First-principles data

r2SCAN shifted to the HSE06 gap + SOC gives Fr2PbI2Cl2 (space group I4/mmm, #139) a n(E ⊥ c) at 589 nm of 2.12 and a c-axis refractive index at 589 nm of 2.26.